HSE predicts that AuScSi (space group #216) has a calculated energy band gap of 0.96 eV.
r2SCAN+rVV10 predicts that RbBiTi2O6 (space group P4/mmm) has an enthalpy of formation of -2.64 eV/atom.
Experimentally, OZn (wurtzite, P63mc) at ambient pressure has a hole mass of 0.59 m_e. WC gives B3 OZn (at 10 GPa) an orientationally averaged effective hole mass (harmonic average) of 0.381 m_e.
PBE+D3(BJ) predicts that an isolated sheet of gamma-InSe (3-layer) has an energy of cleavage of 0.31 J m-2.